DFT results

Crystal, Space group, System, Functional, Result
Cu2GeTe3, Cm, "ordered, space group Cm", MACE-MPA-0 (machine-learned potential), G_VRH 13.63 GPa; polycrystalline Young's modulus (Hill) 36.87 GPa; ω_max(Γ) of the simulation cell 194.1 cm^-1; relative energy E_rel (reference: Imm2 ordering) 30.13 meV per atom; Voigt-Reuss-Hill Poisson ratio ν_VRH 0.352; polycrystalline longitudinal elastic wave velocity v_l 3.220 km s⁻¹
ScKSnS4, Imma, -, DFT (PBEsol), G_VRH 7.50 GPa; polycrystalline Young's modulus (Hill) 21.44 GPa; Voigt-Reuss-Hill Poisson ratio ν_VRH 0.430; polycrystalline longitudinal elastic wave velocity v_l 4.441 km s⁻¹; transverse sound velocity v_t of the polycrystalline aggregate 1.559 km s⁻¹; θ_D^el 179.3 K